{"compound": "YRuZn", "space_group": "Pnma, no. 62", "method": "DFT (r2SCAN)", "imaginary dielectric function ε2 (interband only) at 3 eV": 14, "imaginary dielectric function ε2 (interband only) at 5 eV": 5.2}
{"compound": "L21 Cu2TiAl", "system": "(331) surface plane", "method": "DFT (r2SCAN)", "E_vac − EF [eV]": 4.1}
{"compound": "HfCoAl5", "space_group": "P4/mmm, no. 123", "method": "BEEF-vdW", "volume [Å³/atom]": 16}
{"compound": "NaNdS2", "space_group": "R-3m, no. 166", "method": "DFT (r2SCAN)", "electric field gradient Vzz at Na [×10²¹ V/m²]": -0.02, "EFG asymmetry parameter η at the Na site": 0.00, "Na quadrupolar coupling constant CQ (absolute value) [MHz]": 0.050, "highest-frequency Na NQR line [MHz]": 0.025, "electric field gradient Vzz at S [×10²¹ V/m²]": -0.047, "EFG asymmetry parameter η at the S site": 0.00}
{"compound": "AgMnO3", "space_group": "Cmmm, no. 65", "method": "r2SCAN+U", "remark": "elastically unstable", "elastic modulus c44 [GPa]": -5.2, "elastic modulus c55 [GPa]": 59.5, "elastic modulus c66 [GPa]": 117}
{"compound": "CoPtGe", "space_group": "P21/m, no. 11", "method": "DFT (r2SCAN)", "TMF [K]": 825, "Weiss constant θ [K]": 825, "width of the magnon spectrum [meV]": 711}
{"compound": "MgCu2Al3", "space_group": "P4/mmm", "method": "SCAN", "theoretical band gap Eg [eV]": 0.0}
{"compound": "SrMgCr(PO4)2", "space_group": "P-1, no. 2", "system": "at 300 K", "method": "r2SCAN+U", "phonon frequency below which 50% of the heat is carried for a grain size of 100 nm [cm-1]": 68, "phonon frequency below which 90% of the heat is carried for a grain size of 100 nm [cm-1]": 273}
{"compound": "Ba3Ga2", "space_group": "Cmmm", "method": "DFT (r2SCAN)", "E_above_hull [meV per atom]": 58, "atomisation energy per atom [eV atom⁻¹]": 2.70, "density [g/cm³]": 4.54}
{"compound": "ordered VW1.5Mo0.5", "space_group": "C2/m, no. 12", "method": "DFT (r2SCAN)", "compression modulus [GPa]": 269}
{"compound": "Sr3LaFe4C4", "space_group": "I4mm, no. 107", "system": "on the lattice of Ca3LaFe4C4", "method": "PBEsol+SOC", "electronic density of states near the Fermi level (within about 0.4 eV) [states/eV per atom]": 0.824}
{"compound": "Ag2SiS3", "space_group": "P21/c, no. 14", "system": "hole-type charge carriers", "method": "r2SCAN + spin-orbit coupling", "S (600 K, doping 1e+18 cm⁻³) [μV/K]": 717, "S (600 K, doping 1e+19 cm⁻³) [μV/K]": 519, "S (600 K, doping 1e+20 cm⁻³) [μV/K]": 322, "S (600 K, doping 1e+21 cm⁻³) [μV/K]": 137}
{"compound": "V4W3", "space_group": "I4/mmm, no. 139", "method": "DFT (r2SCAN)", "net spin moment [μ_B/atom]": 0.0}
{"compound": "La2RuAgIn", "space_group": "P21/m", "system": "99Ru Mössbauer spectrum", "method": "DFT (r2SCAN)", "Ru IS vs. Ru metal [mm/s]": 0.00, "Mössbauer quadrupole coupling of ruthenium [mm/s]": -1.25, "electric field gradient Vzz at Ru [×10²¹ V/m²]": -16.1, "EFG asymmetry parameter η at the Ru site": 0.15}
{"compound": "SrCa2Pd6Pt3", "space_group": "R-3m, no. 166", "method": "DFT (r2SCAN)", "Ca quadrupolar coupling constant CQ (absolute value) [MHz]": 0.585, "highest-frequency Ca NQR line [MHz]": 0.125, "electric field gradient Vzz at Pd [×10²¹ V/m²]": -6.43, "Pd quadrupolar coupling constant CQ (absolute value) [MHz]": 103, "highest-frequency Pd NQR line [MHz]": 30.3}
{"compound": "Mg4ZnSn3", "space_group": "P4/mmm, no. 123", "system": "119Sn Mössbauer spectroscopy", "method": "DFT (r2SCAN)", "average Mössbauer isomer shift (IS) referenced to CaSnO3 or SnO2 [mm/s]": 2.46}